DFT results

HfZr2Sb2 in P4/mbm
functional: r2SCAN meta-GGA
PDOS(E<sub>F</sub>) of hafnium 5d orbitals per eV per atom of Hf: 0.80
PDOS(E<sub>F</sub>) of zirconium 4d orbitals per eV per atom of Zr: 0.54
PDOS(E<sub>F</sub>) of antimony 5s orbitals per eV per atom of Sb: 0.009
PDOS(E<sub>F</sub>) of antimony 5p orbitals per eV per atom of Sb: 0.073

Ba-Au-Zn-Sn compound BaAu<sub>2</sub>ZnSn in I-4m2
functional: r2SCAN meta-GGA
PDOS(E<sub>F</sub>) of barium 5d orbitals per eV per atom of Ba: 0.61
PDOS(E<sub>F</sub>) of gold 5d orbitals per eV per atom of Au: 0.079
PDOS(E<sub>F</sub>) of zinc 3d orbitals per eV per atom of Zn: 0.006
PDOS(E<sub>F</sub>) of tin 5s orbitals per eV per atom of Sn: 0.041
PDOS(E<sub>F</sub>) of tin 5p orbitals per eV per atom of Sn: 0.63

rhodium tin telluride (RhSnTe<sub>4</sub>) in C2/m
functional: r2SCAN+rVV10
PDOS(E<sub>F</sub>) of rhodium 4d orbitals per eV per atom of Rh: 0.29
PDOS(E<sub>F</sub>) of tin 5s orbitals per eV per atom of Sn: 0.018
PDOS(E<sub>F</sub>) of tin 5p orbitals per eV per atom of Sn: 0.074
PDOS(E<sub>F</sub>) of tellurium 5s orbitals per eV per atom of Te: 0.010
PDOS(E<sub>F</sub>) of tellurium 5p orbitals per eV per atom of Te: 0.59

Ag-Ga-Al compound Ag<sub>3</sub>GaAl<sub>2</sub> in Pmmn
functional: r2SCAN meta-GGA
PDOS(E<sub>F</sub>) of silver 4d orbitals per eV per atom of Ag: 0.050
PDOS(E<sub>F</sub>) of gallium 4s orbitals per eV per atom of Ga: 0.11
PDOS(E<sub>F</sub>) of gallium 4p orbitals per eV per atom of Ga: 0.27
PDOS(E<sub>F</sub>) of aluminum 3p orbitals per eV per atom of Al: 0.26

Li-Pd compound LiPd in P-6m2
functional: r2SCAN meta-GGA
PDOS(E<sub>F</sub>) of palladium 4d orbitals per eV per atom of Pd: 0.30

potassium lithium fluoride (K<sub>3</sub>Li<sub>2</sub>F<sub>6</sub>) in Fmmm
functional: r2SCAN meta-GGA
PDOS(E<sub>F</sub>) of fluorine 2p orbitals per eV per atom of F: 0.55

zirconium rhodium germanide (ZrRh<sub>3</sub>Ge<sub>2</sub>) in P6<sub>3</sub>/mmc
functional: r2SCAN meta-GGA
PDOS(E<sub>F</sub>) of zirconium 4d orbitals per eV per atom of Zr: 0.60
PDOS(E<sub>F</sub>) of rhodium 4d orbitals per eV per atom of Rh: 0.21
PDOS(E<sub>F</sub>) of germanium 4s orbitals per eV per atom of Ge: 0.022
PDOS(E<sub>F</sub>) of germanium 4p orbitals per eV per atom of Ge: 0.15

PaTe2Cl2 in C2/m
functional: r2SCAN+rVV10
PDOS(E<sub>F</sub>) of protactinium 6d orbitals per eV per atom of Pa: 0.075
PDOS(E<sub>F</sub>) of protactinium 5f orbitals per eV per atom of Pa: 1.52
PDOS(E<sub>F</sub>) of tellurium 5s orbitals per eV per atom of Te: 0.014
PDOS(E<sub>F</sub>) of tellurium 5p orbitals per eV per atom of Te: 0.17
PDOS(E<sub>F</sub>) of chlorine 3p orbitals per eV per atom of Cl: 0.027

BaYTe2 in R3m
functional: r2SCAN+rVV10
PDOS(E<sub>F</sub>) of barium 5d orbitals per eV per atom of Ba: 1.10
PDOS(E<sub>F</sub>) of yttrium 4d orbitals per eV per atom of Y: 1.17
PDOS(E<sub>F</sub>) of tellurium 5s orbitals per eV per atom of Te: 0.006
PDOS(E<sub>F</sub>) of tellurium 5p orbitals per eV per atom of Te: 0.063

Ti-Nb-Al compound Ti<sub>2</sub>Nb<sub>3</sub>Al<sub>3</sub> in Pmmm
functional: r2SCAN meta-GGA
PDOS(E<sub>F</sub>) of titanium 3d orbitals per eV per atom of Ti: 1.08
PDOS(E<sub>F</sub>) of niobium 4d orbitals per eV per atom of Nb: 0.85
PDOS(E<sub>F</sub>) of aluminum 3p orbitals per eV per atom of Al: 0.21

CaLaPd4Al2 in P-6m2
functional: r2SCAN meta-GGA
PDOS(E<sub>F</sub>) of calcium 3d orbitals per eV per atom of Ca: 0.29
PDOS(E<sub>F</sub>) of lanthanum 5d orbitals per eV per atom of La: 0.84
PDOS(E<sub>F</sub>) of lanthanum 4f orbitals per eV per atom of La: 0.079
PDOS(E<sub>F</sub>) of palladium 4d orbitals per eV per atom of Pd: 0.16
PDOS(E<sub>F</sub>) of aluminum 3p orbitals per eV per atom of Al: 0.63

Cu-Ag compound CuAg<sub>9</sub> in Pmmm
functional: r2SCAN meta-GGA
PDOS(E<sub>F</sub>) of copper 3d orbitals per eV per atom of Cu: 0.085
PDOS(E<sub>F</sub>) of silver 4d orbitals per eV per atom of Ag: 0.040

Ca-Rh-Zn compound Ca<sub>8</sub>Rh<sub>2</sub>Zn in Cm
functional: r2SCAN meta-GGA
PDOS(E<sub>F</sub>) of calcium 3d orbitals per eV per atom of Ca: 0.43
PDOS(E<sub>F</sub>) of rhodium 4d orbitals per eV per atom of Rh: 0.19
PDOS(E<sub>F</sub>) of zinc 3d orbitals per eV per atom of Zn: 0.004

Sc-Ni-Ir compound Sc<sub>2</sub>NiIr<sub>3</sub> in R-3m
functional: r2SCAN meta-GGA
PDOS(E<sub>F</sub>) of scandium 3d orbitals per eV per atom of Sc: 0.53
PDOS(E<sub>F</sub>) of nickel 3d orbitals per eV per atom of Ni: 0.81
PDOS(E<sub>F</sub>) of iridium 5d orbitals per eV per atom of Ir: 0.65

La-Ag-In compound La<sub>3</sub>Ag<sub>6</sub>In<sub>5</sub> in Immm
functional: r2SCAN meta-GGA
PDOS(E<sub>F</sub>) of lanthanum 5d orbitals per eV per atom of La: 1.25
PDOS(E<sub>F</sub>) of lanthanum 4f orbitals per eV per atom of La: 0.12
PDOS(E<sub>F</sub>) of silver 4d orbitals per eV per atom of Ag: 0.078
PDOS(E<sub>F</sub>) of indium 5s orbitals per eV per atom of In: 0.056
PDOS(E<sub>F</sub>) of indium 5p orbitals per eV per atom of In: 0.71

L12 Al<sub>3</sub>Hf in Pm-3m
functional: r2SCAN meta-GGA
PDOS(E<sub>F</sub>) of hafnium 5d orbitals per eV per atom of Hf: 0.72
PDOS(E<sub>F</sub>) of aluminum 3p orbitals per eV per atom of Al: 0.18

strontium palladium arsenide (Sr<sub>3</sub>PdAs<sub>4</sub>) in Immm
functional: r2SCAN+rVV10
PDOS(E<sub>F</sub>) of strontium 4d orbitals per eV per atom of Sr: 0.090
PDOS(E<sub>F</sub>) of palladium 4d orbitals per eV per atom of Pd: 0.24
PDOS(E<sub>F</sub>) of arsenic 4s orbitals per eV per atom of As: 0.020
PDOS(E<sub>F</sub>) of arsenic 4p orbitals per eV per atom of As: 0.22

terbium rhodium germanide (Tb<sub>3</sub>Rh<sub>4</sub>Ge<sub>13</sub>) in Pm-3n
functional: r2SCAN meta-GGA
PDOS(E<sub>F</sub>) of terbium 5d orbitals per eV per atom of Tb: 0.27
PDOS(E<sub>F</sub>) of rhodium 4d orbitals per eV per atom of Rh: 0.19
PDOS(E<sub>F</sub>) of germanium 4s orbitals per eV per atom of Ge: 0.039
PDOS(E<sub>F</sub>) of germanium 4p orbitals per eV per atom of Ge: 0.23

CePd₂Si₂ in I4/mmm
functional: r2SCAN meta-GGA
PDOS(E<sub>F</sub>) of cerium 5d orbitals per eV per atom of Ce: 0.48
PDOS(E<sub>F</sub>) of cerium 4f orbitals per eV per atom of Ce: 1.24
PDOS(E<sub>F</sub>) of palladium 4d orbitals per eV per atom of Pd: 0.28
PDOS(E<sub>F</sub>) of silicon 3p orbitals per eV per atom of Si: 0.30

MnPd3Pt12 in P4/mmm
functional: r2SCAN meta-GGA
PDOS(E<sub>F</sub>) of manganese 3d orbitals per eV per atom of Mn: 0.19
PDOS(E<sub>F</sub>) of palladium 4d orbitals per eV per atom of Pd: 1.47
PDOS(E<sub>F</sub>) of platinum 5d orbitals per eV per atom of Pt: 1.33

Ca3Cu2 in Cmc21
functional: r2SCAN+rVV10
PDOS(E<sub>F</sub>) of calcium 3d orbitals per eV per atom of Ca: 0.55
PDOS(E<sub>F</sub>) of copper 3d orbitals per eV per atom of Cu: 0.056

magnesium nickel germanide (MgNi<sub>2</sub>Ge) in Cmcm
functional: r2SCAN meta-GGA
PDOS(E<sub>F</sub>) of nickel 3d orbitals per eV per atom of Ni: 0.34
PDOS(E<sub>F</sub>) of germanium 4s orbitals per eV per atom of Ge: 0.042
PDOS(E<sub>F</sub>) of germanium 4p orbitals per eV per atom of Ge: 0.30

Tc-Rh-Sn compound TcRh<sub>6</sub>Sn in P4/mmm
functional: r2SCAN meta-GGA
PDOS(E<sub>F</sub>) of technetium 4d orbitals per eV per atom of Tc: 1.18
PDOS(E<sub>F</sub>) of rhodium 4d orbitals per eV per atom of Rh: 0.59
PDOS(E<sub>F</sub>) of tin 5s orbitals per eV per atom of Sn: 0.015
PDOS(E<sub>F</sub>) of tin 5p orbitals per eV per atom of Sn: 0.15

Mn-Ag-Au compound MnAg<sub>2</sub>Au<sub>9</sub> in P4/mmm
functional: r2SCAN meta-GGA
PDOS(E<sub>F</sub>) of manganese 3d orbitals per eV per atom of Mn: 0.27
PDOS(E<sub>F</sub>) of silver 4d orbitals per eV per atom of Ag: 0.031
PDOS(E<sub>F</sub>) of gold 5d orbitals per eV per atom of Au: 0.096